Calculated properties

With r²SCAN, we obtain for AlFeLiH6 (P31c, trigonal) a volume of the conventional unit cell (18 atoms) of 138.8 Å³.
With r²SCAN+rVV10, we obtain for CuLa2KTe6 (C2/c, monoclinic) a volume of the conventional unit cell (Z = 4) of 1346 Å³.
Calculations on Mg2Ba8Li6NF23 (Imm2, orthorhombic) with r²SCAN yield a volume of the conventional unit cell of 1053 Å³ and a number of formula units Z of 2.
With r²SCAN, we obtain for Sn2RuLi (Fm-3m, cubic) a volume of the conventional unit cell (Z = 4) of 274.6 Å³.